{"compound": "NaPu(SO4)2", "space_group": "I-4", "method": "hybrid DFT (HSE06)", "calculated direct gap Eg^dir [eV]": 3.62}
{"compound": "K2TaTe3O12", "space_group": "#166", "method": "DFT (r2SCAN)", "C_abs/V of a small sphere in water (400–700 nm) [μm²/μm³]": 3.0, "C_abs/V of a small sphere in water (700–1350 nm) [μm²/μm³]": 9.0}
{"compound": "ScInS2", "space_group": "#166", "method": "TM", "calculated bandgap energy [eV]": 0.3}
{"compound": "GaAs", "system": "complex formed by a lithium interstitial defect and a gallium-on-arsenic antisite (Li_i–Ga_As)", "method": "hybrid DFT (HSE06)", "total magnetic moment in charge state 0 [μB]": 1, "total magnetic moment in charge state -1 [μB]": 0}
{"compound": "Y3In3HfTe8", "space_group": "#166", "method": "r2SCAN+rVV10", "EFG Vzz (Y) [×10²¹ V/m²]": -1.12, "EFG asymmetry (Y)": 0.23, "EFG Vzz (In) [×10²¹ V/m²]": -1.55, "EFG asymmetry (In)": 0.36, "In quadrupolar coupling constant CQ (absolute value) [MHz]": 29.0, "In NQR frequency ν_NQR (highest line) [MHz]": 4.78}
{"compound": "Cu2MgO4", "space_group": "#160", "method": "DFT (r2SCAN)", "C11 [GPa]": 264, "C12 [GPa]": 137, "C13 [GPa]": 117, "C33 [GPa]": 260, "C44 [GPa]": 47.7, "C14 [GPa]": 19.5}
{"compound": "In4Ga3P3As4", "space_group": "#160", "method": "PET-OMAD-S (machine-learned potential)", "volume per atom [Å3/atom]": 25}
{"compound": "NaNbO3", "space_group": "#31", "method": "DFT (r2SCAN)", "effective mass of electrons [m0]": 0.71}
{"compound": "Er3Al5O12", "space_group": "Ia-3d", "method": "revPBE+D3", "enthalpy of formation [eV/atom]": -3.3}
{"compound": "Ni4Ge3Si", "space_group": "#11", "system": "Ni(2p) photoemission peak, reference: NiAl, in space group 221", "method": "DFT (r2SCAN)", "Fermi-referenced EB [eV]": 853.19, "chemical shift of the core level [eV]": 0.39, "initial-state contribution to the binding energy shift [eV]": 0.41, "final-state contribution to the CLS [eV]": -0.02}
{"compound": "HfSnO4", "space_group": "#65", "method": "r2SCAN, quasi-harmonic to first order", "thermal expansion coefficient along the c axis at 300 K calculated with r2SCAN [×10⁻⁶ K⁻¹]": 4.9}
{"compound": "CsRbZnF5", "space_group": "#47", "method": "r2SCAN shifted to the HSE06 gap", "calculated absorption onset energy minus bandgap [eV]": 0.77, "threshold energy for direct absorption of 10 per micrometer [eV]": 2.51, "589 nm absorption coefficient due to k-conserving transitions [per μm]": 0.013, "ideal solar cell efficiency η (thickness L = 0.5 μm, direct absorption) [%]": 8.9}
{"compound": "Ba4YMn3O12", "space_group": "#166", "system": "temperature: 600 K", "method": "r2SCAN+U", "frequency at 50% cumulative lattice thermal conductivity for 100 nm grains [cm^-1]": 66, "frequency at 90% cumulative lattice thermal conductivity for 100 nm grains [cm^-1]": 254}
{"compound": "Zn2In2O5", "space_group": "#160", "method": "DFT (r2SCAN)", "modulus of elasticity in shear [GPa]": 48, "elastic modulus (E) [GPa]": 130}
{"compound": "CsCl-type PrZn", "method": "DFT (r2SCAN)", "CIE 1976 lightness": 79, "redness (a*)": -1, "yellowness (b*)": 1, "C* (CIELAB color)": 1}
{"compound": "Ca2Ir3Sn5", "space_group": "Cmc21", "method": "DFT (r2SCAN)", "nearest-neighbour bond length d(Ir–Sn) [angstrom]": 2.63, "nearest-neighbour bond length d(Ca–Ir) [angstrom]": 2.88, "nearest-neighbour bond length d(Ca–Sn) [angstrom]": 3.13}